First-principles data

According to r2SCAN, K3Pb4O6 (R3) has a unit cell volume (hexagonal axes) of 917.3 Å³, a number of formula units Z of 3 and a volume per atom of 23.52 Å³.
At the SevenNet-0 (machine-learned potential) level, ordered CdS0.5Se0.5 (Cm) shows a unit cell volume of 224.7 Å³ and a number of atoms in the cell of 8.
At the PET-OMat-S (machine-learned potential) level, Ag5PdSn2 (Pm) shows a unit cell volume of 150.6 Å³ and a number of atoms in the cell of 8.
According to PBEsol, ZnPbSb2 (I-42d) has a unit cell volume of 518.0 Å³ and a number of atoms in the cell of 16.